Computed values

CuZn$_5$O$_6$ (P3m1); MACE-MPA-0 (machine-learned potential); cell volume 147.9 Å³; number of formula units Z 1
ordered TiVSi$_{1.5}$Ge$_{0.5}$ (Pmmm); PBE; cell volume 113.9 Å³; number of atoms in the cell 8; volume per atom 14.23 Å³
Rb$_2$V$_4$O$_{11}$ (P2); r2SCAN; cell volume 272.5 Å³; number of formula units Z 1; volume per atom 16.03 Å³
NaTlNiF6 (P-31c); HSE06; cell volume (18 atoms) 257.4 Å³; volume per atom 14.30 Å³
Rh$_3$Zn$_2$Sb (P$\bar{3}$m1); LDA; cell volume 84.35 Å³; number of formula units Z 1
LaCeI$_5$ (P2$_1$/m); r2SCAN+rVV10; cell volume 560.1 Å³; number of atoms in the cell 14
Ba$_3$Bi$_2$CrO$_3$ (P$\bar{6}$m2); r2SCAN; cell volume (18 atoms) 473.9 Å³
TaO(AsO$_4$) (Pnma); r2SCAN+rVV10; cell volume 438.8 Å³; number of atoms in the cell 28
ScAuSn (P6$_3$mc); r2SCAN; cell volume (6 atoms) 128.8 Å³; volume per atom 21.47 Å³
Rb2Y2Te3Se (P3m1); r2SCAN+rVV10; cell volume 280.1 Å³; number of atoms in the cell 8; volume per atom 35.01 Å³
bismuthinite (Bi2S3) (Pnma); PBE; cell volume 532.1 Å³; number of atoms in the cell 20
PbLu$_2$S$_4$ (Pnma); r2SCAN; cell volume 658.8 Å³; number of atoms in the cell 28
NaRuF6 (R-3, No. 148); r2SCAN; cell volume (hexagonal axes) 348.7 Å³; number of formula units Z 3
Mg$_3$NbRh$_4$ (Pmmm); r2SCAN; cell volume 121.2 Å³; number of atoms in the cell 8
CdSb (Pbca); LDA; cell volume (Z = 8) 438.6 Å³
CsAlTe$_2$ (C2/c); PBEsol; cell volume (16 atoms) 631.7 Å³